{"compound": "Al2GaInO6", "space_group": "Cm, #8", "method": "DFT-PBE", "conventional cell volume (20 atoms) [Å³]": 228.5, "volume per atom [Å³]": 11.43}
{"compound": "CaGeSeO6", "space_group": "P312, #149", "method": "r2SCAN+D3(BJ)", "cell volume (9 atoms) [Å³]": 103.3}
{"compound": "yttrium tantalate", "space_group": "I4_1/amd, #141", "method": "DFT-PBE", "unit cell volume (24 atoms) [Å³]": 358.1, "volume per atom [Å³]": 14.92}
{"compound": "Lu2Te3", "space_group": "Fddd", "method": "r2SCAN+rVV10", "cell volume (80 atoms) [Å³]": 2600}
{"compound": "ZnTc6W2Si15", "space_group": "I4mm, #107", "method": "DFT-r2SCAN", "unit cell volume (48 atoms) [Å³]": 626.4}
{"compound": "NbTaK2O6", "space_group": "R3m, #160", "method": "MACE-MPA-0 (machine-learned potential)", "unit cell volume (hexagonal axes, 30 atoms) [Å³]": 402.2}
{"compound": "InBAsBi", "space_group": "R3m", "method": "PBE+D3(BJ)", "conventional cell volume (hexagonal axes) [Å³]": 297.4, "number of formula units Z": 3, "volume per atom [Å³]": 24.78}
{"compound": "MoTi2Te2S4", "space_group": "P6_3/mmc, #194", "method": "r2SCAN+rVV10", "cell volume [Å³]": 383.4, "number of formula units Z": 2, "volume per atom [Å³]": 21.30}
{"compound": "Sc2OCl", "space_group": "P-3m1", "method": "r2SCAN+rVV10", "cell volume V (Z = 2) [Å³]": 131.1}
{"compound": "TaAsP", "space_group": "P2/c", "method": "r2SCAN-L", "volume of the conventional unit cell (Z = 8) [Å³]": 411.9, "volume per atom [Å³]": 17.16}
{"compound": "calcium magnesium nitride", "space_group": "P-3m1, #164", "method": "DFT-r2SCAN", "unit-cell volume [Å³]": 65.35, "number of atoms in the cell": 5}
{"compound": "CrGaCuO4", "space_group": "P4_122, #91", "method": "r2SCAN+U", "volume of the unit cell [Å³]": 285.3, "number of atoms in the cell": 28}
{"compound": "UNiCl6", "space_group": "C2/m, #12", "method": "r2SCAN+U+rVV10", "unit cell volume [Å³]": 403.8, "number of atoms in the cell": 16}
{"compound": "Rb3HIBr", "space_group": "C2/m, #12", "method": "r2SCAN+rVV10", "volume of the conventional unit cell (Z = 4) [Å³]": 937.0, "volume per atom [Å³]": 39.04}
{"compound": "ScHfAl4", "space_group": "F-43m", "method": "DFT-PBEsol", "volume of the conventional unit cell (24 atoms) [Å³]": 415.1, "volume per atom [Å³]": 17.29}
{"compound": "Na3SbSe2S2", "space_group": "Fmm2, #42", "method": "PET-OMat-S (machine-learned potential)", "conventional cell volume [Å³]": 826.5, "number of atoms in the cell": 32, "volume per atom [Å³]": 25.83}
{"compound": "ZnNi3Th2Si4", "space_group": "P-4m2, #115", "method": "DFT-r2SCAN", "unit-cell volume (Z = 1) [Å³]": 160.5}
{"compound": "Ga4As2PSb", "space_group": "I-4", "method": "MS1", "unit cell volume [Å³]": 379.5, "number of atoms in the cell": 16, "volume per atom [Å³]": 23.72}
{"compound": "ordered Ga0.25Al0.75Sb", "space_group": "P-43m, #215", "method": "HSEsol", "unit-cell volume (8 atoms) [Å³]": 228.8, "volume per atom [Å³]": 28.60}
{"compound": "SnCuO2", "space_group": "P4mm, #99", "method": "PBE+D3(BJ)", "conventional cell volume (Z = 1) [Å³]": 60.36, "volume per atom [Å³]": 15.09}
{"compound": "rubidium hexafluorotantalate", "space_group": "Fm-3m, #225", "method": "DFT-PBEsol", "unit cell volume [Å³]": 835.3, "number of atoms in the cell": 32}
{"compound": "Ga4P2AsSb", "space_group": "P3m1, #156", "method": "PET-OMat-S (machine-learned potential)", "unit cell volume (8 atoms) [Å³]": 190.1, "volume per atom [Å³]": 23.77}
{"compound": "Ag4Sr15O24", "space_group": "P2, #3", "method": "DFT-r2SCAN", "unit cell volume (Z = 1) [Å³]": 656.2}
{"compound": "NiPd2Te6", "space_group": "P-31m, #162", "method": "DFT-r2SCAN", "unit cell volume [Å³]": 220.3, "number of atoms in the cell": 9}
{"compound": "Sc4Sb2PTe", "space_group": "P4/mmm", "method": "DFT-r2SCAN", "unit-cell volume [Å³]": 190.3, "number of formula units Z": 1}
{"compound": "GaBe2CuS4", "space_group": "I-42m, #121", "method": "DFT-HSE06", "unit cell volume (16 atoms) [Å³]": 264.2}
{"compound": "Mo2W2SeTe7", "space_group": "Cm, #8", "method": "r2SCAN+rVV10", "unit cell volume [Å³]": 604.8, "number of formula units Z": 2}
{"compound": "Y5N", "space_group": "C2/m, #12", "method": "DFT-r2SCAN", "volume of the conventional unit cell (12 atoms) [Å³]": 323.4, "volume per atom [Å³]": 26.95}
{"compound": "ordered Mg0.5Zn0.5O", "space_group": "R-3m, #166", "method": "DFT-PBE", "volume of the conventional unit cell (hexagonal axes, 12 atoms) [Å³]": 119.3}
{"compound": "Mn4CoPt3", "space_group": "Pmmm", "method": "PET-OMat-S (machine-learned potential)", "unit cell volume [Å³]": 115.4, "number of formula units Z": 1, "volume per atom [Å³]": 14.42}
{"compound": "Ba2ScNbO6", "space_group": "Amm2", "method": "DFT-r2SCAN", "unit cell volume (20 atoms) [Å³]": 284.5, "volume per atom [Å³]": 14.23}
{"compound": "TlLiO", "space_group": "Pmmn, #59", "method": "r2SCAN+rVV10", "conventional cell volume [Å³]": 97.56, "number of formula units Z": 2}